DFT results

* AlTiSbO6 (P42nm): DFT (r2SCAN) compression modulus 227 GPa
* La3YBi4 (Cmmm, #65): hybrid DFT (HSE06) mean atomic volume 35.2 Å³ per atom